{"compound": "spinel MgCo2O4", "method": "r2SCAN+U", "bulk modulus [GPa]": 215}
{"compound": "Ti3Mo3RhCu", "space_group": "#146", "method": "PBEsol", "bulk modulus [GPa]": 207}
{"compound": "MgZnLa2Sn2", "space_group": "#71", "method": "r2SCAN", "bulk modulus [GPa]": 55}
{"compound": "Zr6P2S", "space_group": "#12", "method": "r2SCAN", "bulk modulus [GPa]": 131}
{"compound": "LiTaTeO6", "space_group": "#146", "method": "r2SCAN+rVV10", "bulk modulus [GPa]": 126}
{"compound": "AgTeO4", "space_group": "#14", "method": "r2SCAN", "bulk modulus [GPa]": 125}
{"compound": "Ag3Te2", "space_group": "#113", "method": "r2SCAN+rVV10", "bulk modulus [GPa]": 50}
{"compound": "YHCl2", "space_group": "#194", "method": "optB88-vdW", "bulk modulus [GPa]": 33}
{"compound": "InAl3P3Sb", "space_group": "Amm2", "method": "PET-OMat-S (machine-learned potential)", "bulk modulus [GPa]": 62}
{"compound": "BaAu(SeO3)2", "space_group": "C2/c", "method": "r2SCAN", "bulk modulus [GPa]": 38}
{"compound": "ErHgSn", "space_group": "#194", "method": "r2SCAN", "bulk modulus [GPa]": 69}
{"compound": "La2RhSi3", "space_group": "#191", "method": "r2SCAN", "bulk modulus [GPa]": 100}